Computed values

r²SCAN gives In3SiO6 (R-3, #148) a room-temperature resistivity of 74.4 micro-ohm cm.

r2SCAN+rVV10 gives Cu3GeS4 (I-42m, #121) a lowest optical phonon frequency at Γ of 89 cm-1 and a maximum phonon frequency ω_max at the Gamma point (no NAC) of 369 cm-1.

r²SCAN gives the (001) surface of magnesium nickel germanide (MgNiGe) (Pnma, #62) (Mg termination above Ge) a displacement of surface magnesium atoms away from the middle of the slab of -0.18 Å.

r2SCAN+rVV10 predicts that sodium protactinium vanadium telluride (Na3PaV2Te6) (C2/m, #12) has an E_hull of 0.0 meV per atom, a cohesive energy per atom of 3.90 eV atom⁻¹, a calculated density of 5.77 g/cc and an E_form (SOC) of -0.969 eV atom⁻¹.

r2SCAN with spin–orbit coupling gives TeSe2 (P1) a spin-splitting energy ΔE (VB) of 77 meV and a spin splitting ΔCB of 23 meV.

PBEsol gives BaSrCuO2Se (I4/mmm) (+1.5% biaxial strain in the (001) plane) a lowest ω_opt(Γ) (< 0 if imaginary) of 80.10 cm-1.

PBEsol gives the (100) surface of cerium disulfide (CeS2) (P4/nmm, #129) (12.0 Å thick layer) a conduction band minimum below the vacuum level of 6.16 eV.

r2SCAN+rVV10 predicts that CoS6F2 (P-1) has a B0 of 24 GPa.

r²SCAN gives intermetallic CuAuBe4 (F-43m, #216) a mean Cu Bader volume of 12.2 Å^3, a mean Au Bader volume of 23.7 Å^3 and a mean Be Bader volume of 2.5 Å^3.

r2SCAN+rVV10 with HSE06 band edges gives the cubic TiC(100)/orthorhombic BaZnF4(010) interface (remark: this method failed a lab check: a barrier's change between two metals on one substrate) an electron injection barrier of 1.78 eV and a hole injection barrier of 5.39 eV.

r²SCAN gives niobium iron boride (NbFeB) (P-62m, #189) a magnetic moment of 0.12 μ_B/atom.

r²SCAN predicts that zirconium gallium oxide (Zr5Ga3O) (P63/mcm, #193) has a real part of the dielectric function at 633 nm of 4.9 and an imaginary part of the dielectric function at 633 nm of 20.

r²SCAN gives amorphous SiO2/largely crystalline HfO2 with a layer of Zr-Ti oxide containing 75% Zr and 25% Ti (remark: a learned potential made the glass) a threshold voltage shift of -0.047 V, an extra thickness of 2.596 Å and an energy per cation with respect to the bulk crystalline oxide of 0.326 eV.

HSE06 predicts that cesium sodium bismuth bromide (Cs2NaBiBr6) (P21/c, #14) has a calculated bandgap energy of 3.96 eV.

r²SCAN gives t-hafnium oxide (biaxially strained by +2.4% in the (100) plane) a lowest ω_opt(Γ) (< 0 if imaginary) of -99.03 cm-1, an ε∞ (isotropic average) of 4.678 and a long-wavelength index of refraction (isotropic average) of 2.163. Measurements on unstrained HfO2 (phase not stated) find an electronic permittivity of 4 (from refractive index squared) and a refractive index of 1.95 (infrared).

r²SCAN predicts that ZnInAlO4 (Cmcm) (at 600 K) has a percentage ratio of third-order to harmonic forces under classical thermal sampling of 23, a % of heat-carrying phonon scattering from 4ph processes of 13 and a percentage contribution of tunneling to thermal conductivity of 7.